Simulation summary

compound, symmetry, method, single-crystal elastic constant C11 [GPa], single-crystal elastic constant C12 [GPa], single-crystal elastic constant C44 [GPa]
Rh5AgS8, F-43m, DFT (r2SCAN), 156, 98.0, 27.0